{"formula": "Ba3Ga4O9", "sg": "P-1, No. 2", "case": "(100) slab, top layer O, then Ba, Ba, O and O, from the bulk band edges", "xc": "HSE06", "E_vac − E_VBM [eV]": 5.77}
{"formula": "SiSe2", "sg": "P-3m1, No. 164", "case": "(0001) slab", "xc": "r2SCAN+rVV10", "E_vac − E_VBM [eV]": 5.95}
{"formula": "Tl4S3", "sg": "P21/c, No. 14", "case": "(100) slab, top layer S, then 2 Tl, from the bulk band edges", "xc": "r2SCAN+rVV10", "E_vac − E_VBM [eV]": 4.44}
{"formula": "Dy2Se2S", "sg": "Immm", "case": "(011) surface", "xc": "r2SCAN+rVV10", "remark": "4f levels left out", "E_vac − E_VBM [eV]": 6.08}
{"formula": "AgGaTeSe", "sg": "Cc, No. 9", "case": "(11-1) slab, top layer Ag, then Se, from the bulk band edges", "xc": "r2SCAN+rVV10", "E_vac − E_VBM [eV]": 5.15}
{"formula": "NbSe2Cl2", "case": "two-dimensional crystal, uniaxially strained in-plane by -1%, normal to a shortest lattice vector", "xc": "HSE12", "E_vac − E_VBM [eV]": 6.14}
{"formula": "SbOF3", "sg": "P-1, No. 2", "case": "(001) slab, top layer F, then F and SbF, from the bulk band edges", "xc": "r2SCAN+rVV10", "E_vac − E_VBM [eV]": 10.21}
{"formula": "half-Heusler TiPtGe", "sg": "F-43m, No. 216", "case": "(110) slab, top layer TiPtGe, then TiPtGe, from the bulk band edges", "xc": "HSE06", "E_vac − E_VBM [eV]": 4.81}